Calculated properties

NiPbSi<sub>2</sub>O<sub>6</sub> [C2/c, No. 15]
functional: r2SCAN+U
nearest neighbours (Si–O): 1.60 Å
nearest neighbours (Ni–O): 2.07 Å
nearest neighbours (Pb–O): 2.40 Å

Mg-Zr-Pd-Al compound MgZrPd<sub>2</sub>Al<sub>2</sub> [P-3m1, No. 164]
functional: DFT (r2SCAN)
shear modulus: 48.0 GPa
Young's modulus: 127 GPa
Poisson ratio: 0.32
density: 6.27 g/cm³
hydrostatic bulk modulus: 116 GPa
universal anisotropy index: 0.36

Mg-Pd-Ga-Al compound MgPd<sub>4</sub>GaAl<sub>2</sub> [R-3m, No. 166]
functional: DFT (r2SCAN)
mean Bader basin volume (Mg): 5.1 Å³
mean Bader basin volume (Pd): 21.0 Å³
mean Bader basin volume (Ga): 12.1 Å³
mean Bader basin volume (Al): 7.7 Å³

Cs<sub>2</sub>Se<sub>5</sub> (cesium selenide) [P2<sub>1</sub>2<sub>1</sub>2<sub>1</sub>, No. 19]
functional: r2SCAN+rVV10
shear modulus: 6.5 GPa
Young's modulus: 16.9 GPa
Poisson ratio: 0.30
density: 4.52 g/cm³
hydrostatic bulk modulus: 14.0 GPa
universal anisotropy index: 0.60

PdTe<sub>2</sub>(0001)/TaIr<sub>3</sub>(111)
functional: r2SCAN+rVV10
work of separation: 2.35 J/m²
shortest distance across: 2.59 Å
contact potential: -0.55 eV

Sc-Zn-Al compound ScZn<sub>4</sub>Al [C2/m, No. 12]
functional: DFT (r2SCAN)
colour CIELAB (L*): 82
colour CIELAB (a*): -1
colour CIELAB (b*): 1
colour CIELAB (C*): 1

NiIn<sub>2</sub>SnO<sub>6</sub> (nickel indium tin oxide) [R3, No. 146]
functional: r2SCAN+U
elastic constant (C11): 305 GPa
elastic constant (C12): 154 GPa
elastic constant (C13): 115 GPa
elastic constant (C33): 232 GPa
elastic constant (C44): 72.1 GPa
elastic constant (C14): 7.2 GPa

GaSiTe<sub>3</sub> [P-31m, No. 162]
functional: r2SCAN+rVV10
mean on site force constant (Ga): 56 N/m
mean on site force constant (Si): 208 N/m
mean on site force constant (Te): 97 N/m